formula; symmetry; system; theory; remark; result
Ba3SrMg2Si4O14; Cm; at 600 K; DFT-r2SCAN; -; "κ_L along a 2.0 W/(m K); b-axis lattice thermal conductivity 2.0 W/(m K); c-axis phonon thermal conductivity k_ph 1.2 W/(m K)"
Sc3Si5 on Si(001), with segregated Al; -; -; r2SCAN with HSE06 band edges; this method failed its lab check; "Schottky barrier to the conduction band 0.06 eV; Schottky barrier to the valence band 1.05 eV"